| formula | space group | case | method | remark | result |
|---|---|---|---|---|---|
| 3R-NbSe2 | - | - | r2SCAN+rVV10 | - | E_exfol 21.7 meV/Å²; non-dispersion part of the exfoliation energy 4.62 meV/Å² |
| TlHgRu2O8 | C2/m, no. 12 | - | r2SCAN | - | Ru-site μ_spin magnitude (incl. SOC) 0.40 μB |
| La6P3TeS2 | C2/m, no. 12 | - | r2SCAN+rVV10 | - | small-sphere absorption in water over the 400–700 nm range 8.4 μm²/μm³; small-sphere absorption in water over the 700–1350 nm range 23 μm²/μm³ |
| ScGaTe2 | R-3m | - | r2SCAN+rVV10 | - | interband threshold energy E_ib 1.12 eV; solar absorptivity of the opaque material 58 %; light transmittance τ_v of a 10 nm layer 22 %; hyperbolic bandwidth 0.00 eV; absorptive part ε_2 of the interband dielectric function averaged from 800 to 2500 nm 1.1 |
| Li2CuIn | F-43m, no. 216 | - | r2SCAN | - | ΔH_f -0.25 eV atom⁻¹ |
| La2N2Se | C2/c, no. 15 | n-type carriers | r2SCAN + spin-orbit coupling | The undoped crystal's own electrons and holes change the coefficient by 10 μV/K or more up to 10¹⁹ per cm³ at 900 K, and the second set's often at heavier doping and lower temperature too. Those values hang on the gap, and on giving electrons and holes the same relaxation time. r2SCAN usually makes a gap too narrow. HSE06 gives these bands a gap of 1.28 eV | maximum power factor per unit relaxation time (PF/τ) at 300 K 21 ×10¹⁰ W/(m K² s); maximum power factor per unit relaxation time (PF/τ) at 600 K 46 ×10¹⁰ W/(m K² s); maximum power factor per unit relaxation time (PF/τ) at 900 K 58 ×10¹⁰ W/(m K² s) |
| La3Ru4Ge4 | I-43m | - | r2SCAN | - | wavelength of the reflectance dip 480 nm; reflectivity at the dip 47 % |
| C14H9CuNO5 | P21, no. 4 | (10-1) facet, terminated by CuO2H2 over C2H | r2SCAN+rVV10 | - | energy separation of unfilled surface states below the conduction-band bottom 0.78 eV; mean of the two principal surface stresses (tension positive) 0.2 N/m |
| MgHf3N | Pm-3m, no. 221 | - | r2SCAN | - | calculated band gap 0.00 eV |
| Pd9PtZn2 | P4/mmm, no. 123 | - | r2SCAN | - | bulk modulus B_0 183 GPa |
| In4TeSeS2 | P1, no. 1 | Cm ordering, 30% unlike pairs | rev-vdW-DF2 | - | ΔE relative to the Cm ordered structure (50% unlike pairs) 7.597 meV atom⁻¹ |
| NiRu3Sb8 | P2/m, no. 10 | - | r2SCAN | - | avg. Bader vol. (Ni) 13.8 Å³; avg. Bader vol. (Ru) 18.5 Å³; avg. Bader vol. (Sb) 23.5 Å³ |
| Hg2Cd2S3Te | P4mm, no. 99 | - | TPSS | - | mean atomic volume 24.4 Å³/atom |
| Cs2AgTaTe4 | P-1, no. 2 | - | HSE06 | - | calculated E_g^dir 1.92 eV; calculated band gap with SOC 1.84 eV |
| SrCaAl4 | F-43m, no. 216 | - | r2SCAN | - | ΔH_f -0.31 eV atom⁻¹ |
| La4FeRu3As4O4 | P-42m, no. 111 | - | r2SCAN | - | V_zz(As) -4.56 ×10²¹ V/m²; η of the EFG at As 0.02; absolute value of the nuclear quadrupole coupling constant of arsenic 34.3 MHz; highest NQR transition frequency for As 17.1 MHz |
| Cs3Au2Br | P4/mmm, no. 123 | - | r2SCAN | - | ΔH_f -0.91 eV atom⁻¹ |
| CaCuCrTe3 | P21/m, no. 11 | - | HSE06 | - | calculated band gap 0.47 eV |
| ZrSSe | Pmn21, no. 31 | isolated sheet, 3L | r2SCAN+D3(BJ) | - | cleavage energy E_cl 0.34 J/m2 |
| RbKFe2P2 | P4mm | - | r2SCAN+rVV10 | - | Rb 4p orbital occupancy per atom 6.0; normalized first moment of the occupied Rb 4p projected density of states about E_F -12.90 eV; K 3p orbital occupancy per atom 6.0; normalized first moment of the occupied K 3p projected density of states about E_F -15.44 eV; Fe 3d orbital occupancy per atom 6.7; normalized first moment of the occupied Fe 3d projected density of states about E_F -3.19 eV |
| amorphous ZrHfOx (Zr:Hf = 83:17) | - | - | r2SCAN+rVV10 | a learned potential made the glass | harmonic heat capacity at 500 K 0.486 kJ/(kg K); harmonic heat capacity at 600 K 0.502 kJ/(kg K) |
| amorphous Al0.63Sr0.31Si0.06O1.375 | - | - | r2SCAN with HSE06's shift | a learned potential made the glass | calculated optical band gap (Tauc) 5.33 eV; refractive index (633 nm) 1.670 |
| CaBiAlO4 | Cmcm, no. 63 | - | r2SCAN shifted to the HSE06 gap + spin-orbit coupling | - | refractive index extrapolated to infinite wavelength 2.12; ion-clamped dielectric constant 4.51; refractive index at a wavelength of 589 nm 2.25; Δn (long-wavelength limit) 0.096; birefringence (λ = 589 nm) 0.119; direct optical absorption onset E_onset at 1 μm⁻¹ 2.89 eV |
| LaB2O4Cl | P-1 | - | r2SCAN | - | distance to the convex hull 0.0 meV atom⁻¹; atomisation energy per atom 6.58 eV atom⁻¹; calculated density 3.98 g/cm3 |
| Li3MnCr2Se6 | C2/m, no. 12 | - | r2SCAN + spin-orbit coupling | - | anisotropy constant K 0.37 MJ/m³; E_MCA 0.17 meV per magnetic atom; μ₀H_K 1.8 T; magnetic hardness parameter κ 1.31; upper bound on (BH)_max 54 kJ/m³; magnetic polarization J (spin only) 0.52 T |
| CaMgBiCl | R-3m | - | r2SCAN+D4 | - | calculated minimum direct band gap 1.874 eV |
| K3Ni2O4 | P21/m, no. 11 | - | r2SCAN+U | - | effective hole mass parallel to b 2.6 m₀; hole effective mass m_h* at 9° from the (100) normal 6.0 m₀; m_h at 9° to [001] 31 m₀ |
| Pnma NiSi(001) on top of P4/mmm FePt(001) | - | - | r2SCAN+rVV10 | - | work of separation 4.29 J/m2; minimum atom–atom distance between film and substrate 2.30 Å; work function difference (NiSi minus FePt) 0.07 eV |
| MgAg5 | Cmmm, no. 65 | - | r2SCAN | - | Ag 4d PDOS at E_F (states/eV/Ag atom) 0.036 |
| Nb5Cu | P4/mmm | - | r2SCAN | - | imaginary part of the interband dielectric function at 0.5 eV 117; imaginary part of the interband dielectric function at 0.75 eV 73; imaginary part of the interband dielectric function at 1 eV 53; imaginary part of the interband dielectric function at 1.25 eV 39; imaginary part of the interband dielectric function at 1.5 eV 31; imaginary part of the interband dielectric function at 2 eV 23 |
| BiAlO3 | R-3c, no. 167 | - | r2SCAN shifted to the HSE06 gap | - | refractive index extrapolated to infinite wavelength 2.44; ion-clamped dielectric constant 5.96; refractive index at a wavelength of 589 nm 2.55; Δn (long-wavelength limit) 0.025; birefringence (λ = 589 nm) 0.045; Abbe number 17 |
| LiLuPtSn | F-43m | - | HISS+SOC | - | mean atomic volume 17.9 Å³/atom |